Simulation summary

| Compound | Space group | Functional | Magnetization M [μ_B/atom] |
|---|---|---|---|
| La6Co2Zn | Immm, no. 71 | r2SCAN | 0.0 |
| Ti2Co3IrIn2 | Pn-3m, no. 224 | PBEsol | 0.3 |
| ZrIrZn | Cmcm, no. 63 | r2SCAN | 0.0 |
| K3BSe3 | P63/m, no. 176 | r2SCAN | 0.0 |
| Hf6FeAs2 | P-62m, no. 189 | r2SCAN | 0.0 |
| L12 ThRh3 | - | r²SCAN-L | 0.0 |
| Hg2Ni3O8 | C2/m, no. 12 | r²SCAN+U | 0.0 |
| K2NaPuO5 | Immm, no. 71 | r2SCAN | 0.0 |